DFT results

Compound	Symmetry	Method	Remark	Conventional cell volume [Å³]	Number of atoms in the cell
GeZr₂O₆	C2, #5	SevenNet-l3i5 (machine-learned potential)	doubtful	415.2	18